Rb6NiGe2O8 (P-1) by PBE+U => volume of the unit cell 357.7 Å³, number of formula units Z 1
PdPt (P-3m1) by PBE => volume of the conventional unit cell 62.10 Å³, number of atoms in the cell 4